{"formula": "BaN2", "sg": "C2/c", "xc": "HSEsol", "calculated energy band gap [eV]": 0.00}
{"formula": "Ni5Ge", "sg": "#12", "xc": "DFT (r2SCAN)", "calculated energy band gap [eV]": 0.00}
{"formula": "Zn3Se2S", "sg": "Cc", "xc": "r2SCAN+rVV10", "calculated energy band gap [eV]": 2.11}
{"formula": "BaVMo2O8", "sg": "#164", "xc": "r2SCAN+U", "calculated energy band gap [eV]": 1.12}
{"formula": "Ba3PtO4", "sg": "I4/mmm", "case": "-0.5% biaxial strain in the (001) plane", "xc": "DFT (r2SCAN)", "calculated energy band gap [eV]": 2.07}
{"formula": "half-Heusler TiPdSn", "xc": "hybrid DFT (HSE06)", "calculated energy band gap [eV]": 0.74}
{"formula": "Co2NiAl", "sg": "P4/mmm", "case": "-1% uniaxial strain along [110]", "xc": "DFT-PBEsol", "calculated energy band gap [eV]": 0.00}
{"formula": "Ti3Rh2In3", "sg": "P-62m", "xc": "hybrid DFT (HSE06)", "calculated energy band gap [eV]": 0.00}
{"formula": "GaNb4Te4Se4", "sg": "F-43m", "xc": "hybrid DFT (HSE06)", "calculated energy band gap [eV]": 0.79}
{"formula": "Ca2AgO6I", "sg": "R3", "case": "+4.5% uniaxial strain along [1-100]", "xc": "DD-r2SCANH", "calculated energy band gap [eV]": 3.88}
{"formula": "Tm4Zr3O12", "sg": "#2", "xc": "hybrid DFT (HSE06)", "remark": "4f levels left out", "calculated energy band gap [eV]": 5.87}
{"formula": "Ba2CuAuP2", "sg": "#187", "xc": "hybrid DFT (HSE06)", "calculated energy band gap [eV]": 0.00}
{"formula": "barium hafnium sulfide (BaHfS3)", "sg": "#12", "xc": "hybrid DFT (HSE06)", "calculated energy band gap [eV]": 1.12}
{"formula": "FeNiAs", "sg": "#6", "xc": "DFT (r2SCAN)", "calculated energy band gap [eV]": 0.00}
{"formula": "MgCoNi14", "sg": "#38", "xc": "DFT (r2SCAN)", "calculated energy band gap [eV]": 0.00}
{"formula": "NbWRuC", "sg": "P-6m2", "xc": "hybrid DFT (HSE06)", "calculated energy band gap [eV]": 0.00}
{"formula": "B4P2AsSb", "sg": "#25", "case": "at 10 GPa", "xc": "GLLB-SC", "calculated energy band gap [eV]": 0.93}
{"formula": "AgBeAlTe3", "sg": "#8", "xc": "hybrid DFT (HSE06)", "calculated energy band gap [eV]": 1.92}
{"formula": "PdV3S6", "sg": "#2", "xc": "hybrid DFT (HSE06)", "calculated energy band gap [eV]": 0.00}
{"formula": "ammonium chloride (NH4Cl)", "sg": "#215", "xc": "rVV10", "calculated energy band gap [eV]": 4.87}
{"formula": "CsRbK4Te2H2", "sg": "#139", "case": "ε = -4.5% along [110], all other strain components zero", "xc": "DFT-PBEsol", "calculated energy band gap [eV]": 2.21}
{"formula": "HfPt2S2Se4", "sg": "#156", "case": "(0001) in-plane biaxial strain of -1.6%", "xc": "HSE06+D3", "calculated energy band gap [eV]": 0.89}
{"formula": "rubidium tetrachlorocuprate (Rb2CuCl4)", "sg": "#64", "xc": "PBE0", "calculated energy band gap [eV]": 3.51}
{"formula": "BaAu2SnSeO3", "sg": "P1", "xc": "hybrid DFT (HSE06)", "calculated energy band gap [eV]": 1.83}